First-principles data

With DFT (r2SCAN), we obtain for LaMgGeSi [I41/amd] an E above hull of 0.0 meV atom⁻¹, an atomization energy per atom of 4.24 eV/atom, a N(EF) of 0.21 per eV per atom, an unenhanced Sommerfeld coefficient γ of 1.96 mJ/(mol K²) and a mass per unit volume of 4.96 g/cm3.
Calculations on SrCa3Pt [Cm] with DFT (r2SCAN) yield an E above hull of 41 meV atom⁻¹, an atomization energy per atom of 3.22 eV/atom, a N(EF) of 0.54 per eV per atom, an unenhanced Sommerfeld coefficient γ of 6.40 mJ/(mol K²), a mass per unit volume of 3.80 g/cm3 and a formation energy E_f calculated with spin–orbit coupling (SOC) of -0.459 eV/atom.